Q: What does r2SCAN give for the (110) surface of GaNb4S8 (F-43m) (ending in 2 S over Nb)?
A: The displacement of surface sulfur atoms away from the middle of the slab is 0.01 Å.

Q: What does r2SCAN+rVV10 give for glassy (SiO2)0.828(K2O)0.075(MgO)0.097 (remark: a learned potential made the glass; the cells have voids; this method failed its lab check; its conductivities tend to be low)?
A: The Allen-Feldman thermal conductivity at 300 K is 0.816 W/(m K) and the thermal diffusivity coefficient at 300 K is 0.465 mm²/s.

Q: What does r2SCAN give for the SrB2C2(100) surface (P4/mbm, no. 127) (13.5 Å thick layer)?
A: The surface IP is 4.1 eV.

Q: What does r2SCAN give for GaAlSe2Br2 (Pm)?
A: The volume is 29 A^3/atom.

Q: What does r2SCAN+SOC give for electrons in VCaSbO6 (P-31c, no. 163)?
A: The Seebeck coefficient α for a doping density of 1e+18/cm³ at 900 K is -724 μV/K, the Seebeck coefficient α for a doping density of 1e+19/cm³ at 900 K is -526 μV/K, the Seebeck coefficient α for a doping density of 1e+20/cm³ at 900 K is -329 μV/K and the Seebeck coefficient α for a doping density of 1e+21/cm³ at 900 K is -145 μV/K.

Task: estimate the SevenNet-l3i5 (machine-learned potential) result for the Ti-Ta compound TiTa7 (P4/mmm, no. 123).
Answer: heat of formation 0.0 eV/atom

Q: What does r2SCAN give for the La-Ga-Sn compound LaGaSn (P3m1, no. 156)?
A: The ε1 at 633 nm is 7.9 and the imaginary part of the dielectric function at 633 nm is 19.

Task: estimate the r2SCAN+rVV10 result for Rb2Y2ZrS6 (C2/m).
Answer: Zr–S nearest-neighbor distance 2.59 Å, Y–S nearest-neighbor distance 2.73 Å and Rb–S nearest-neighbor distance 3.29 Å

Q: What does r2SCAN give for the Cr-Au compound CrAu3 (Pm-3m, no. 221)?
A: The near-Fermi-level density of states (DOS, window half-width ≈ 0.2 eV) is 0.331 states/eV per atom, the mean magnitude of the group velocity on the Fermi surface is 6.635 10⁵ m/s and the spin polarization near the Fermi level is -15.63 %.

Q: What does PET-OMat-S (machine-learned potential) give for PbSn2HgTe4 (lead tin mercury telluride) (Imma, no. 74) (Imma-ordered, unlike-pair fraction 46%)?
A: The volume is 33 A^3/atom.

Q: What does r2SCAN give for the (11-1) surface of Cu2ZnSnTe2Se2 (C2)?
A: The specific surface energy is 0.4 J/m^2.

Task: estimate the r2SCAN result for the V-W-Mo compound V2W2Mo5 (P-1, no. 2).
Answer: N(EF) with SOC 0.47 per eV per atom

Task: estimate the r2SCAN result for FrYSe2 (francium yttrium selenide) (R-3m, no. 166) (uniaxially strained by -1.6% along [11-20]).
Answer: frequency of the lowest Γ-point optical mode (negative values denote imaginary frequencies) 47.10 1/cm

Q: What does r2SCAN+U give for V3O4 (vanadium oxide) (Fmmm, no. 69)?
A: The crystallographic density Dx is 5.09 g/cm3 and the energy relative to competing phases is 106 meV atom⁻¹.

Task: estimate the r2SCAN+rVV10 result for IrTe8I5 (P-1, no. 2).
Answer: Ir–Te nearest-neighbor distance 2.67 Å, shortest Te–Te bond length 2.81 Å and Te–I nearest-neighbor distance 2.88 Å

Q: What does HSE06 give for CsGeSbI6 (P312, no. 149)?
A: The volume is 51 A^3/atom.